## CeTcAl2 (Cmcm)
GGA-PBE results
volume: 19.3 Å³ per atom

## TiFe2Zn (I4/mmm)
r²SCAN results
volume: 13.2 Å³ per atom